PET-OMat-S (machine-learned potential) predicts that MgHfFe4 (space group F-43m) has a polycrystalline longitudinal sound velocity of 4.939 km/s, a vt (polycrystal) of 3.013 km/s and a θD^el of 416.8 K.
MACE-MPA-0 (machine-learned potential) gives FeCu7 (space group Fm-3m) a polycrystalline longitudinal sound velocity of 4.744 km/s, a vt (polycrystal) of 2.298 km/s and a θD^el of 334.7 K.
SevenNet-l3i5 (machine-learned potential) gives Lu4NO3 (space group Pm-3m) (constrained to the Sc4NO3 lattice) a polycrystalline longitudinal sound velocity of 5.977 km/s, a vt (polycrystal) of 2.733 km/s and a θD^el of 409.2 K.
MACE-MPA-0 (machine-learned potential) gives Ti6PdPt (space group Pm-3) a polycrystalline longitudinal sound velocity of 5.681 km/s, a vt (polycrystal) of 2.779 km/s and a θD^el of 368.7 K.
MACE-MPA-0 (machine-learned potential) predicts that V6GaFe (space group Pm-3) has a polycrystalline longitudinal sound velocity of 5.605 km/s, a vt (polycrystal) of 3.081 km/s and a θD^el of 436.2 K.